Compound, Space group, System, Functional, Largest principal value of the PBEsol BTE lattice thermal conductivity tensor at 300 K [W/m·K], "Average lattice thermal conductivity of the isotopically pure crystal at 300 K (BTE, PBEsol) [W/m·K]", "Four-phonon scattering fraction for heat-carrying phonons at 300 K (BTE, PBEsol) [%]", "Thermal-conductivity-weighted median phonon mean free path Λ50 at 300 K (Boltzmann transport, PBEsol) [nm]", "κL along a at 300 K (PBEsol, phonon BTE) [W/m·K]", "κL along b at 300 K (BTE, PBEsol) [W/m·K]"
AgInSe₄Zn₂, #121, temperature: 300, PBEsol, 3.06, 3.04, 23.6, 83.3, 3.06, 3.06